Computed values

HoRuGa3 (Pm-3m) by DFT-r2SCAN -> (1/ρ)(dρ/dT) at 300 K 0.35 % per K, electrical resistivity at 77 K 6.4 μΩ cm, resistivity of a 8 nm nanowire along the most favorable of the three axes at 300 K 67 μΩ cm, current-weighted electron mean free path at 300 K 6.4 nm, transport relaxation time τtr (Drude model, 300 K) 11 fs, electron thermal conductivity ke at 300 K (WF law) 21 W m-1 K-1
MgRu4Ta3 (I4/mmm, No. 139) by DFT-r2SCAN -> (1/ρ)(dρ/dT) at 300 K 0.36 % per K, electrical resistivity at 77 K 7.2 μΩ cm, resistivity of a 8 nm nanowire along the most favorable of the three axes at 300 K 56 μΩ cm, current-weighted electron mean free path at 300 K 5.8 nm, transport relaxation time τtr (Drude model, 300 K) 8.8 fs, electron thermal conductivity ke at 300 K (WF law) 15 W m-1 K-1
Mo3Nb2Ta (P4/mmm, No. 123) by DFT-r2SCAN -> (1/ρ)(dρ/dT) at 300 K 0.38 % per K, electrical resistivity at 77 K 0.60 μΩ cm, resistivity of a 8 nm nanowire along the most favorable of the three axes at 300 K 14 μΩ cm, current-weighted electron mean free path at 300 K 15 nm, transport relaxation time τtr (Drude model, 300 K) 16 fs, electron thermal conductivity ke at 300 K (WF law) 150 W m-1 K-1
Ge3Sc (Cmcm, No. 63) by DFT-r2SCAN -> (1/ρ)(dρ/dT) at 300 K 0.36 % per K, electrical resistivity at 77 K 3.3 μΩ cm, resistivity of a 8 nm nanowire along the most favorable of the three axes at 300 K 29 μΩ cm, current-weighted electron mean free path at 300 K 7.2 nm, transport relaxation time τtr (Drude model, 300 K) 8.1 fs, electron thermal conductivity ke at 300 K (WF law) 35 W m-1 K-1
Y2Zn17 (R-3m) by DFT-r2SCAN -> (1/ρ)(dρ/dT) at 300 K 0.35 % per K, electrical resistivity at 77 K 2.9 μΩ cm, resistivity of a 8 nm nanowire along the most favorable of the three axes at 300 K 37 μΩ cm, current-weighted electron mean free path at 300 K 12 nm, transport relaxation time τtr (Drude model, 300 K) 15 fs, electron thermal conductivity ke at 300 K (WF law) 44 W m-1 K-1
Al8Cu4Pr (I4/mmm, No. 139) by DFT-r2SCAN -> (1/ρ)(dρ/dT) at 300 K 0.39 % per K, electrical resistivity at 77 K 1.7 μΩ cm, resistivity of a 8 nm nanowire along the most favorable of the three axes at 300 K 33 μΩ cm, current-weighted electron mean free path at 300 K 14 nm, transport relaxation time τtr (Drude model, 300 K) 18 fs, electron thermal conductivity ke at 300 K (WF law) 53 W m-1 K-1
CuHfSn (P6_3mc, No. 186) by DFT-r2SCAN -> (1/ρ)(dρ/dT) at 300 K 0.35 % per K, electrical resistivity at 77 K 6.0 μΩ cm, resistivity of a 8 nm nanowire along the most favorable of the three axes at 300 K 25 μΩ cm, current-weighted electron mean free path at 300 K 7.8 nm, transport relaxation time τtr (Drude model, 300 K) 15 fs, electron thermal conductivity ke at 300 K (WF law) 23 W m-1 K-1
Ni2ZrSn (Fm-3m) by PBEsol with spin–orbit coupling -> (1/ρ)(dρ/dT) at 300 K 0.34 % per K, electrical resistivity at 77 K 12 μΩ cm, resistivity of a 8 nm nanowire along the most favorable of the three axes at 300 K 71 μΩ cm, current-weighted electron mean free path at 300 K 2.7 nm, transport relaxation time τtr (Drude model, 300 K) 5.5 fs, electron thermal conductivity ke at 300 K (WF law) 13 W m-1 K-1
AuInZr6 (Pm-3, No. 200) by DFT-r2SCAN -> (1/ρ)(dρ/dT) at 300 K 0.36 % per K, electrical resistivity at 77 K 8.2 μΩ cm, resistivity of a 8 nm nanowire along the most favorable of the three axes at 300 K 68 μΩ cm, current-weighted electron mean free path at 300 K 4.2 nm, transport relaxation time τtr (Drude model, 300 K) 9.9 fs, electron thermal conductivity ke at 300 K (WF law) 15 W m-1 K-1
NTa2Zr (P4/nmm, No. 129) by PBEsol with spin–orbit coupling -> (1/ρ)(dρ/dT) at 300 K 0.37 % per K, electrical resistivity at 77 K 5.1 μΩ cm, resistivity of a 8 nm nanowire along the most favorable of the three axes at 300 K 39 μΩ cm, current-weighted electron mean free path at 300 K 4.3 nm, transport relaxation time τtr (Drude model, 300 K) 8.5 fs, electron thermal conductivity ke at 300 K (WF law) 23 W m-1 K-1
BErNi4 (P6/mmm, No. 191) by DFT-r2SCAN -> (1/ρ)(dρ/dT) at 300 K 0.38 % per K, electrical resistivity at 77 K 2.8 μΩ cm, resistivity of a 8 nm nanowire along the most favorable of the three axes at 300 K 16 μΩ cm, current-weighted electron mean free path at 300 K 9.2 nm, transport relaxation time τtr (Drude model, 300 K) 19 fs, electron thermal conductivity ke at 300 K (WF law) 40 W m-1 K-1
La3Ni4Si4 (Immm, No. 71) by DFT-r2SCAN -> (1/ρ)(dρ/dT) at 300 K 0.36 % per K, electrical resistivity at 77 K 12 μΩ cm, resistivity of a 8 nm nanowire along the most favorable of the three axes at 300 K 72 μΩ cm, current-weighted electron mean free path at 300 K 2.7 nm, transport relaxation time τtr (Drude model, 300 K) 6.4 fs, electron thermal conductivity ke at 300 K (WF law) 10 W m-1 K-1
Zr2NiP (P21/m) by DFT-r2SCAN -> (1/ρ)(dρ/dT) at 300 K 0.37 % per K, electrical resistivity at 77 K 5.8 μΩ cm, resistivity of a 8 nm nanowire along the most favorable of the three axes at 300 K 32 μΩ cm, current-weighted electron mean free path at 300 K 4.5 nm, transport relaxation time τtr (Drude model, 300 K) 12 fs, electron thermal conductivity ke at 300 K (WF law) 17 W m-1 K-1
Ge2LaPd (Cmcm, No. 63) by DFT-r2SCAN -> (1/ρ)(dρ/dT) at 300 K 0.35 % per K, electrical resistivity at 77 K 5.8 μΩ cm, resistivity of a 8 nm nanowire along the most favorable of the three axes at 300 K 38 μΩ cm, current-weighted electron mean free path at 300 K 6.2 nm, transport relaxation time τtr (Drude model, 300 K) 8.5 fs, electron thermal conductivity ke at 300 K (WF law) 25 W m-1 K-1
Sr2Pd3P3 (Immm) by DFT-r2SCAN -> (1/ρ)(dρ/dT) at 300 K 0.36 % per K, electrical resistivity at 77 K 8.3 μΩ cm, resistivity of a 8 nm nanowire along the most favorable of the three axes at 300 K 50 μΩ cm, current-weighted electron mean free path at 300 K 6.8 nm, transport relaxation time τtr (Drude model, 300 K) 11 fs, electron thermal conductivity ke at 300 K (WF law) 15 W m-1 K-1
L12 Rh3Ta by PBEsol with spin–orbit coupling -> (1/ρ)(dρ/dT) at 300 K 0.37 % per K, electrical resistivity at 77 K 1.0 μΩ cm, resistivity of a 8 nm nanowire along the most favorable of the three axes at 300 K 21 μΩ cm, current-weighted electron mean free path at 300 K 13 nm, transport relaxation time τtr (Drude model, 300 K) 19 fs, electron thermal conductivity ke at 300 K (WF law) 87 W m-1 K-1
AuIn3Ir2Y3 (P-62m, No. 189) by DFT-r2SCAN -> (1/ρ)(dρ/dT) at 300 K 0.35 % per K, electrical resistivity at 77 K 8.6 μΩ cm, resistivity of a 8 nm nanowire along the most favorable of the three axes at 300 K 30 μΩ cm, current-weighted electron mean free path at 300 K 3.8 nm, transport relaxation time τtr (Drude model, 300 K) 7.0 fs, electron thermal conductivity ke at 300 K (WF law) 17 W m-1 K-1
tantalum(II) oxide (Pm-3m, No. 221) by PBEsol with spin–orbit coupling -> (1/ρ)(dρ/dT) at 300 K 0.39 % per K, electrical resistivity at 77 K 2.6 μΩ cm, resistivity of a 8 nm nanowire along the most favorable of the three axes at 300 K 35 μΩ cm, current-weighted electron mean free path at 300 K 6.2 nm, transport relaxation time τtr (Drude model, 300 K) 9.0 fs, electron thermal conductivity ke at 300 K (WF law) 38 W m-1 K-1
SrMgIn3 (I-4m2) by DFT-r2SCAN -> (1/ρ)(dρ/dT) at 300 K 0.34 % per K, electrical resistivity at 77 K 4.0 μΩ cm, resistivity of a 8 nm nanowire along the most favorable of the three axes at 300 K 37 μΩ cm, current-weighted electron mean free path at 300 K 14 nm, transport relaxation time τtr (Drude model, 300 K) 14 fs, electron thermal conductivity ke at 300 K (WF law) 39 W m-1 K-1
rock-salt thorium monoarsenide by PBEsol with spin–orbit coupling -> (1/ρ)(dρ/dT) at 300 K 0.35 % per K, electrical resistivity at 77 K 2.7 μΩ cm, resistivity of a 8 nm nanowire along the most favorable of the three axes at 300 K 24 μΩ cm, current-weighted electron mean free path at 300 K 8.8 nm, transport relaxation time τtr (Drude model, 300 K) 12 fs, electron thermal conductivity ke at 300 K (WF law) 50 W m-1 K-1